Computed values

r2SCAN+rVV10 predicts that C12H14N2O10U (space group P-1, triclinic) has a volume per atom of 10.5 Å³ per atom. DFT (r2SCAN) gives thorium titanate (space group C2/c, monoclinic) (at a temperature of 600 K) a lattice contribution to the thermal conductivity along a within one grain of size 100 nm of 1.8 W/(m·K), a lattice thermal conductivity κ_L of an individual 100 nm crystallite along the b axis of 2.2 W/(m·K) and a κ_L along c in a single 100 nm grain of 2.8 W/(m·K).